First-principles data

When CaHBr (space group P4/nmm, #129) is calculated with r2SCAN+rVV10, the electric field gradient Vzz at Ca is 1.39 ×10²¹ V/m², the EFG asymmetry (Ca) is 0.00, the unsigned quadrupole coupling constant (QCC) of Ca is 1.37 MHz, the highest Ca NQR frequency is 0.294 MHz, the electric field gradient Vzz at H is -0.007 ×10²¹ V/m² and the EFG asymmetry (H) is 0.00.